With r²SCAN+U+rVV10, we obtain for Rb2LiNiCl6 (space group P-3m1) a rubidium phonon band centre of 65 cm⁻¹, a lithium phonon band centre of 272 cm⁻¹, a nickel phonon band centre of 202 cm⁻¹ and a chlorine phonon band centre of 147 cm⁻¹.

With r²SCAN+rVV10, we obtain for C8H4CuN4NiS4 (space group P42/mmc) a copper phonon band centre of 197 cm⁻¹, a nickel phonon band centre of 237 cm⁻¹, a carbon phonon band centre of 850 cm⁻¹, a nitrogen phonon band centre of 731 cm⁻¹, a hydrogen phonon band centre of 1670 cm⁻¹ and a sulfur phonon band centre of 287 cm⁻¹.

Calculations on Ag2CrO4 (space group Fd-3m) with r2SCAN meta-GGA yield a silver phonon band centre of 83 cm⁻¹, a chromium phonon band centre of 425 cm⁻¹ and an oxygen phonon band centre of 394 cm⁻¹.

With r2SCAN meta-GGA, we obtain for Ba10TiRu4O20 (space group Fmm2) a barium phonon band centre of 109 cm⁻¹, a titanium phonon band centre of 290 cm⁻¹, a ruthenium phonon band centre of 236 cm⁻¹ and an oxygen phonon band centre of 341 cm⁻¹.

Calculations on Na2ReO3 (space group P63/mcm) with r2SCAN meta-GGA yield a sodium phonon band centre of 195 cm⁻¹, a rhenium phonon band centre of 201 cm⁻¹ and an oxygen phonon band centre of 434 cm⁻¹.

Calculations on Cs2HfF6 (space group P-3m1) with r2SCAN meta-GGA yield a cesium phonon band centre of 62 cm⁻¹, a hafnium phonon band centre of 153 cm⁻¹ and a fluorine phonon band centre of 259 cm⁻¹.

With r2SCAN meta-GGA, we obtain for Y2OS2 (space group P21/c) an yttrium phonon band centre of 164 cm⁻¹, an oxygen phonon band centre of 409 cm⁻¹ and a sulfur phonon band centre of 231 cm⁻¹.

With r2SCAN meta-GGA, we obtain for BaSr2Ca2F10 (space group I4/mmm) a barium phonon band centre of 119 cm⁻¹, a strontium phonon band centre of 153 cm⁻¹, a calcium phonon band centre of 202 cm⁻¹ and a fluorine phonon band centre of 249 cm⁻¹.

With r²SCAN+rVV10, we obtain for SnICl (space group Pnma) a tin phonon band centre of 77 cm⁻¹, an iodine phonon band centre of 73 cm⁻¹ and a chlorine phonon band centre of 151 cm⁻¹.

With r²SCAN+rVV10, we obtain for AgCrTe2 (space group R3m) an average phonon frequency of 124 cm⁻¹, a Debye temperature from the mean phonon frequency of 238 K, a largest phonon DOS gap of 31 cm⁻¹, a zero-point energy of 23.1 meV/atom and a specific isochoric heat capacity c_v at T = 298 K of 0.232 J/g·K.

Calculations on LiUO3 (space group R3c) with r²SCAN+U yield a lithium phonon band centre of 347 cm⁻¹, a uranium phonon band centre of 147 cm⁻¹ and an oxygen phonon band centre of 358 cm⁻¹.

Calculations on KReO4 (space group I41/a) with r2SCAN meta-GGA yield a potassium phonon band centre of 124 cm⁻¹, a rhenium phonon band centre of 190 cm⁻¹ and an oxygen phonon band centre of 459 cm⁻¹.

With r2SCAN meta-GGA, we obtain for ZrRuP (space group Pnma) a zirconium phonon band centre of 170 cm⁻¹, a ruthenium phonon band centre of 169 cm⁻¹ and a phosphorus phonon band centre of 314 cm⁻¹.

With r2SCAN meta-GGA, we obtain for LiYW2O8 (space group P2/c) a lithium phonon band centre of 294 cm⁻¹, an yttrium phonon band centre of 173 cm⁻¹, a tungsten phonon band centre of 195 cm⁻¹ and an oxygen phonon band centre of 469 cm⁻¹.